DFT results

DFT-r2SCAN run on tetragonal InZrY2N (No. 123) finished: electrons per atom (filled shells, In 5p) = 2.5, band centre from the Fermi level (filled shells, In 5p) = -2.02 eV, electrons per atom (filled shells, N 2p) = 4.1, band centre from the Fermi level (filled shells, N 2p) = -4.34 eV
r²SCAN+U run on monoclinic CoLaBaO4 (No. 8) finished: magnetisation = 0.24 T, spin polarisation at Fermi level = 100 %
r²SCAN+rVV10 run on triclinic C15H11NOS2 (No. 2) finished: bulk over shear modulus = 2.44, longitudinal sound speed = 3.37 km/s, transverse sound speed = 1.73 km/s, mean sound speed = 1.94 km/s, Debye temperature = 264 K, minimum lattice thermal conductivity = 0.79 W/(m K)
r²SCAN+rVV10 with HSE06 band edges run on Fm-3m Au(100)/Imma Zn2SnO4(001) [spinel (100)] stack, fit 2 (remark: this method failed a lab check: a barrier's change between two metals on one substrate) finished: electron barrier = 0.645 eV, hole barrier = 2.17 eV